ω-zirconium (P6/mmm)
functional: EAM (force field)
unit-cell volume: 70.34 Å³
number of atoms in the cell: 3

CsCaI3 (Pm-3m)
functional: r2SCAN+rVV10
unit-cell volume (Z = 1): 228.0 Å³